{"formula": "tungsten sulfoselenide (WSeS)", "sg": "P-6m2", "case": "electrons as charge carriers", "xc": "r2SCAN + spin-orbit coupling", "remark": "The undoped crystal's own electrons and holes change the coefficient by 10 μV/K or more up to 10¹⁹ per cm³ at 900 K, and the second set's often at heavier doping and lower temperature too. Those values hang on the gap, and on giving electrons and holes the same relaxation time. r2SCAN usually makes a gap too narrow. HSE06 gives these bands a gap of 0.98 eV", "highest power factor over relaxation time (300 K) [×10¹⁰ W/(m K² s)]": 8.5, "highest power factor over relaxation time (600 K) [×10¹⁰ W/(m K² s)]": 23, "highest power factor over relaxation time (900 K) [×10¹⁰ W/(m K² s)]": 40}
{"formula": "lutetium hafnate (Lu2Hf2O7)", "sg": "C2/m", "xc": "r2SCAN meta-GGA", "lowest optical phonon at the zone centre (negative if imaginary) [cm⁻¹]": 58.70}
{"formula": "Zr3Cu4Sn4", "sg": "Immm", "xc": "r2SCAN meta-GGA", "interband ε2 (3 eV)": 17, "interband ε2 (5 eV)": 11}
{"formula": "Be4B6O12Se", "sg": "I-43m", "xc": "r2SCAN meta-GGA", "elastic constant (C11) [GPa]": 354, "elastic constant (C12) [GPa]": 130, "elastic constant (C44) [GPa]": 163}
{"formula": "delta′-Ti2N", "sg": "I41/amd", "case": "+2% biaxial strain in the (001) plane, other dimensions held", "xc": "HSE06 hybrid DFT", "lowest optical phonon at the zone centre (negative if imaginary) [cm⁻¹]": 220.1}
{"formula": "Ir2Sn3", "sg": "P63/mmc", "xc": "r2SCAN meta-GGA", "plasma frequency [eV]": 5.20, "rms Fermi velocity [×10⁵ m/s]": 8.26, "resistivity times mean free path [×10⁻¹⁶ Ω m²]": 15.4, "lowest plasma frequency [eV]": 3.30, "highest plasma frequency [eV]": 5.92, "resistivity times mean free path along best axis [×10⁻¹⁶ Ω m²]": 11.9}
{"formula": "amorphous Si39Se50Te11", "xc": "r2SCAN with HSE06's shift", "remark": "a learned potential made the glass", "refractive index at 1550 nm": 2.364}
{"formula": "Ba2Te3", "sg": "P-1", "case": "p-type conduction", "xc": "r2SCAN + spin-orbit coupling", "remark": "The undoped crystal's own electrons and holes change the coefficient by 10 μV/K or more up to 10¹⁸ per cm³ at 900 K, and the second set's often at heavier doping and lower temperature too. Those values hang on the gap, and on giving electrons and holes the same relaxation time. r2SCAN usually makes a gap too narrow. HSE06 gives these bands a gap of 1.41 eV", "Seebeck coefficient at 300 K (doping 1e+18 per cm³) [μV/K]": 583, "Seebeck coefficient at 300 K (doping 1e+19 per cm³) [μV/K]": 386, "Seebeck coefficient at 300 K (doping 1e+20 per cm³) [μV/K]": 203, "Seebeck coefficient at 300 K (doping 1e+21 per cm³) [μV/K]": 68}
{"formula": "β-Al0.5In0.25Ga1.25O3/β-Al1.5In0.25Ga0.25O3 heterojunction (substrate: β-Al0.5Ga1.5O3(001))", "xc": "a dielectric-dependent hybrid + spin-orbit coupling", "remark": "this method failed a lab check: barrier for holes", "hole barrier from the first layer into the second [eV]": 0.350}
{"formula": "LiGdHfO4", "sg": "P4/nmm", "xc": "r2SCAN meta-GGA", "volume [Å³ per atom]": 13.4}
{"formula": "NaBaTi2O6", "sg": "P4/mmm", "xc": "SevenNet-0 (machine-learned potential)", "energy of formation [eV per atom]": -2.69}
{"formula": "YGa2Sb", "sg": "P4/mmm", "xc": "r2SCAN meta-GGA", "energy of formation [eV per atom]": -0.52}
{"formula": "Nb2CoIrSn2", "sg": "Pm", "xc": "r2SCAN meta-GGA", "gap slope with pressure [meV/GPa]": 1.5, "computed gap slope with log volume [eV]": -0.27, "computed least direct gap slope with log volume [eV]": -0.27, "hydrostatic bulk modulus [GPa]": 176}
{"formula": "Pd2NiAl", "sg": "I4/mmm", "xc": "r2SCAN meta-GGA", "interband ε2 (3 eV)": 11, "interband ε2 (5 eV)": 5.5}
{"formula": "rubidium cadmium chloride (RbCdCl3)", "sg": "Pnma", "case": "calculated at 300 K", "xc": "r2SCAN+rVV10", "lattice thermal conductivity within one 100 nm grain (a) [W/(m K)]": 0.61, "lattice thermal conductivity within one 100 nm grain (b) [W/(m K)]": 1.1, "lattice thermal conductivity within one 100 nm grain (c) [W/(m K)]": 0.56}
{"formula": "YRh2Ge2", "sg": "I4/mmm", "xc": "r2SCAN meta-GGA", "width of hyperbolic range [eV]": 0.00, "mean interband ε2 from 800 to 2500 nm": 31}
{"formula": "CuAuS", "sg": "Cmcm", "case": "calculated at 300 K", "xc": "r2SCAN meta-GGA", "median speed (heat carriers along the worst direction) [km/s]": 1.0, "median lifetime (heat carriers along the worst direction) [ps]": 19}
{"formula": "SrRhCuSb2", "sg": "P4/nmm", "xc": "r2SCAN meta-GGA", "resistivity times mean free path along worst axis [×10⁻¹⁶ Ω m²]": 37.5}
{"formula": "film of TaC(100) [Fm-3m] on CuAlS2(101) [I-42d]", "xc": "r2SCAN+rVV10", "remark": "this method failed a lab check: work of separation", "work of separation [J/m²]": 0.971}
{"formula": "AgPb4O4Cl", "sg": "P4/n", "xc": "r2SCAN+rVV10 and r2SCAN", "electron Frohlich coupling": 1.59, "electron polaron binding [meV]": 67, "electron polaron mass [m_e]": 0.83, "hole Frohlich coupling": 2.09, "hole polaron binding [meV]": 88, "hole polaron mass [m_e]": 1.4}
{"formula": "tungsten oxytetrafluoride (WOF4)", "sg": "I4", "case": "Ta_{W} center", "xc": "r2SCAN+rVV10 with HSE06 band edges", "remark": "further charges may be stable", "zero phonon line (electron capture at charge 0) [eV]": 3.68, "relaxation energy (electron capture at charge 0) [eV]": 1.99, "mean phonon energy (electron capture at charge 0) [meV]": 41, "lower bound on the Huang Rhys factor (electron capture at charge 0)": 48.3, "classical barrier to nonradiative capture (electron capture at charge 0) [eV]": 0.36, "emission peak if radiative (electron capture at charge 0) [eV]": 1.69}
{"formula": "HfCrSb4", "sg": "Cm", "case": "Mössbauer hyperfine parameters of 121Sb", "xc": "r2SCAN meta-GGA", "mean isomer shift against InSb [mm/s]": -0.96}
{"formula": "Fe2Pd3Pt3", "sg": "Pmmm", "xc": "r2SCAN meta-GGA", "computed band gap [eV]": 0.00}
{"formula": "Sr5In2Bi6", "sg": "Pbam", "xc": "r2SCAN+rVV10", "energy of formation [eV per atom]": -0.86}
{"formula": "Nd2MoO4(SeO3)2", "sg": "P-1", "case": "at 300 K", "xc": "r2SCAN meta-GGA", "lattice thermal conductivity (a) [W/(m K)]": 2.8, "lattice thermal conductivity (b) [W/(m K)]": 3.0, "lattice thermal conductivity (c) [W/(m K)]": 2.2}
{"formula": "Lu3SeP2", "sg": "Immm", "xc": "DFT (PBEsol)", "energy of formation [eV per atom]": -1.71}
{"formula": "AgIn2AsS2", "sg": "Cc", "xc": "r2SCAN+rVV10", "computed band gap [eV]": 0.49}
{"formula": "Pd2InSn2", "sg": "Pmmn", "xc": "r2SCAN meta-GGA", "nearest neighbours (Pd–Sn) [Å]": 2.79, "nearest neighbours (Pd–In) [Å]": 2.81}
{"formula": "Ba7Ca2", "sg": "P-31m", "xc": "r2SCAN meta-GGA", "bulk modulus [GPa]": 9}
{"formula": "Ti4MoGa3", "sg": "I4/mmm", "xc": "r2SCAN meta-GGA", "absorption of a small sphere in water (400 to 700 nm) [μm²/μm³]": 9.3, "absorption of a small sphere in water (700 to 1350 nm) [μm²/μm³]": 3.2}
{"formula": "C14H16N8O4Pt", "sg": "P-1", "xc": "r2SCAN+rVV10", "energy above hull [meV/atom]": 305, "cohesive energy [eV/atom]": 4.80, "density [g/cm³]": 2.16, "formation energy with spin-orbit coupling [eV/atom]": -0.123}
{"formula": "HfTa5B4", "sg": "P4/m", "xc": "r2SCAN meta-GGA", "resistivity times mean free path along worst axis [×10⁻¹⁶ Ω m²]": 15.3}